Computed values

With r2SCAN+rVV10, we obtain for Y8Bi3Te4Se (R-3m) an Y 4d orbital occupancy per atom of 2.1, a Bi 6s orbital occupancy per atom of 1.6, a barycentre of the filled part of the Bi 6s band referenced to the Fermi energy of -11.56 eV, a Bi 6p orbital occupancy per atom of 3.9, a barycentre of the filled part of the Bi 6p band referenced to the Fermi energy of -2.96 eV and a Te 5s orbital occupancy per atom of 1.6. With r2SCAN meta-GGA, we obtain for tetragonal MgCu2SbS4 (I-42m, tetragonal) a Cu 3d orbital occupancy per atom of 9.7, a barycentre of the filled part of the Cu 3d band referenced to the Fermi energy of -2.24 eV, a Sb 5s orbital occupancy per atom of 1.8, a barycentre of the filled part of the Sb 5s band referenced to the Fermi energy of -9.57 eV, a Sb 5p orbital occupancy per atom of 2.4 and a S 3p orbital occupancy per atom of 4.9. Calculations on monoclinic GaP2O6F (C2/c, monoclinic) with r2SCAN meta-GGA yield an O 2p orbital occupancy per atom of 5.0, a centroid of the occupied O 2p PDOS (E_VBM = 0) of -3.03 eV, a F 2p orbital occupancy per atom of 5.6 and a centroid of the occupied F 2p PDOS (E_VBM = 0) of -1.15 eV. Calculations on tetragonal AlZn2SrGe (I4mm, tetragonal) with r2SCAN meta-GGA yield a Zn 3d orbital occupancy per atom of 10, a barycentre of the filled part of the Zn 3d band referenced to the Fermi energy of -7.58 eV, an Al 3p orbital occupancy per atom of 3.1, a barycentre of the filled part of the Al 3p band referenced to the Fermi energy of -2.68 eV, a Ge 4s orbital occupancy per atom of 1.6 and a barycentre of the filled part of the Ge 4s band referenced to the Fermi energy of -8.74 eV. Calculations on In2UTe3 (C2/m) with r2SCAN+rVV10 yield an In 5s orbital occupancy per atom of 1.8, a barycentre of the filled part of the In 5s band referenced to the Fermi energy of -3.49 eV, an In 5p orbital occupancy per atom of 1.2, a U 6d orbital occupancy per atom of 2.4, a U 5f orbital occupancy per atom of 3.0 and a barycentre of the filled part of the U 5f band referenced to the Fermi energy of -0.76 eV. With r2SCAN meta-GGA, we obtain for rhombohedral SnAlAu4Cu2 (R-3m, rhombohedral) a Cu 3d orbital occupancy per atom of 9.8, a barycentre of the filled part of the Cu 3d band referenced to the Fermi energy of -2.72 eV, an Au 5d orbital occupancy per atom of 9.7, a barycentre of the filled part of the Au 5d band referenced to the Fermi energy of -5.36 eV, an Al 3p orbital occupancy per atom of 2.6 and a barycentre of the filled part of the Al 3p band referenced to the Fermi energy of -4.60 eV. Calculations on La2Pt3Zn (Fmmm) with r2SCAN meta-GGA yield a Zn 3d orbital occupancy per atom of 9.9 and a barycentre of the filled part of the Zn 3d band referenced to the Fermi energy of -7.51 eV. Calculations on Sr2RhP (R3m) with r2SCAN+rVV10 yield a Rh 4d orbital occupancy per atom of 8.7, a barycentre of the filled part of the Rh 4d band referenced to the Fermi energy of -2.37 eV, a P 3p orbital occupancy per atom of 4.2 and a barycentre of the filled part of the P 3p band referenced to the Fermi energy of -3.43 eV. With r2SCAN+rVV10, we obtain for Ag2CuBrCl2 (Cmc21) an Ag 4d orbital occupancy per atom of 9.9, a centroid of the occupied Ag 4d PDOS (E_VBM = 0) of -3.02 eV, a Cu 3d orbital occupancy per atom of 9.8, a centroid of the occupied Cu 3d PDOS (E_VBM = 0) of -0.98 eV, a Br 4p orbital occupancy per atom of 5.5 and a centroid of the occupied Br 4p PDOS (E_VBM = 0) of -3.59 eV. Calculations on orthorhombic Sn4SrTe5 (Immm, orthorhombic) with r2SCAN+rVV10 yield a Sn 5s orbital occupancy per atom of 1.9, a centroid of the occupied Sn 5s PDOS (E_VBM = 0) of -6.36 eV, a Sn 5p orbital occupancy per atom of 1.9, a Te 5s orbital occupancy per atom of 1.8, a centroid of the occupied Te 5s PDOS (E_VBM = 0) of -11.44 eV and a Te 5p orbital occupancy per atom of 4.5. With r2SCAN meta-GGA, we obtain for monoclinic Zn6Ba3Si4TeO20 (C2/m, monoclinic) a Te 5s orbital occupancy per atom of 0.7, a centroid of the occupied Te 5s PDOS (E_VBM = 0) of -9.24 eV, a Te 5p orbital occupancy per atom of 1.2, a centroid of the occupied Te 5p PDOS (E_VBM = 0) of -5.36 eV, an O 2p orbital occupancy per atom of 5.3 and a centroid of the occupied O 2p PDOS (E_VBM = 0) of -2.94 eV. With r2SCAN meta-GGA, we obtain for Rb2In2SnO6 (C2/m) a Rb 4p orbital occupancy per atom of 5.9, a centroid of the occupied Rb 4p PDOS (E_VBM = 0) of -9.49 eV, an In 5s orbital occupancy per atom of 0.6, a centroid of the occupied In 5s PDOS (E_VBM = 0) of -4.09 eV, an In 5p orbital occupancy per atom of 0.7 and a centroid of the occupied In 5p PDOS (E_VBM = 0) of -2.42 eV. Calculations on rhombohedral InCe3Tl4Se8 (R-3m, rhombohedral) with r2SCAN+rVV10 yield a Tl 6s orbital occupancy per atom of 1.9, a barycentre of the filled part of the Tl 6s band referenced to the Fermi energy of -5.10 eV, a Tl 6p orbital occupancy per atom of 0.9 and a Ce 5d orbital occupancy per atom of 1.8. With r2SCAN meta-GGA, we obtain for monoclinic BYNO (Ba2YNbO6) (C2/m, monoclinic) an O 2p orbital occupancy per atom of 5.1 and a centroid of the occupied O 2p PDOS (E_VBM = 0) of -1.59 eV. Calculations on tetragonal Ga2Y5B8 (P4/mbm, tetragonal) with r2SCAN meta-GGA yield an Y 4d orbital occupancy per atom of 2.0, a barycentre of the filled part of the Y 4d band referenced to the Fermi energy of -2.53 eV, a Ga 4s orbital occupancy per atom of 1.1, a barycentre of the filled part of the Ga 4s band referenced to the Fermi energy of -6.32 eV, a Ga 4p orbital occupancy per atom of 2.3 and a barycentre of the filled part of the Ga 4p band referenced to the Fermi energy of -1.76 eV. Calculations on monoclinic SnN2H4F2 (C2/m, monoclinic) with r2SCAN+rVV10 yield a H 1s orbital occupancy per atom of 0.4, a centroid of the occupied H 1s PDOS (E_VBM = 0) of -6.02 eV, a F 2p orbital occupancy per atom of 5.7 and a centroid of the occupied F 2p PDOS (E_VBM = 0) of -3.07 eV.